Calculated properties

r2SCAN meta-GGA run on GaScZn (space group P-6m2) finished: width of hyperbolic range = 0.00 eV, mean interband ε2 from 800 to 2500 nm = 21
r2SCAN meta-GGA run on Cd7Th6 (space group Pbam) finished: width of hyperbolic range = 0.00 eV, mean interband ε2 from 800 to 2500 nm = 75
r2SCAN meta-GGA run on BaGaPtZn2 (space group Imm2) finished: width of hyperbolic range = 0.00 eV, mean interband ε2 from 800 to 2500 nm = 42
r2SCAN meta-GGA run on BaCa2LaPt (space group P4/mmm) finished: width of hyperbolic range = 0.00 eV, mean interband ε2 from 800 to 2500 nm = 26
r2SCAN meta-GGA run on Au4Ba2Ga3Pd (space group P-4m2) finished: width of hyperbolic range = 0.00 eV, mean interband ε2 from 800 to 2500 nm = 36
r2SCAN+rVV10 run on LaPdSb3 (space group Pbcm) finished: width of hyperbolic range = 0.00 eV, mean interband ε2 from 800 to 2500 nm = 37
r2SCAN meta-GGA run on Er3Ni7B2 (space group P63/mmc) finished: width of hyperbolic range = 0.00 eV, mean interband ε2 from 800 to 2500 nm = 46
r2SCAN meta-GGA run on Sr3PdAu2 (space group Cmmm) finished: width of hyperbolic range = 0.00 eV, mean interband ε2 from 800 to 2500 nm = 8.9